DFT results

Task: estimate the GW (G0W0@r2SCAN) result for wurtzite-stannite copper zinc germanium sulfide.
Answer: QP weight at the VBM 0.71 and quasiparticle residue at the bottom of the conduction band 0.77

Q: What does GW (G0W0@r2SCAN) give for La2Si3O9 [P63/m]?
A: The QP weight at the VBM is 0.79 and the quasiparticle residue at the bottom of the conduction band is 0.84.

Q: What does GW (G0W0@r2SCAN) give for TbCuW2O8 [P-1] (remark: 4f levels left out)?
A: The QP weight at the VBM is 0.63 and the quasiparticle residue at the bottom of the conduction band is 0.77.

Task: estimate the GW (G0W0@r2SCAN) result for Ag2GeS3 [Cc].
Answer: QP weight at the VBM 0.75 and quasiparticle residue at the bottom of the conduction band 0.78